Simulation summary

NiZnGa2 (P42/mnm)
functional: r2SCAN
magnetization M: 0.00 μB/atom

Rb2PuBr6 (Fm-3m)
functional: r2SCAN+U
magnetization M: 0.00 μB/atom

YCuAlP (Pmmn, no. 59)
functional: r2SCAN+rVV10
magnetization M: 0.00 μB/atom

TiW2Tc (Pmma, no. 51)
functional: r2SCAN
magnetization M: 0.00 μB/atom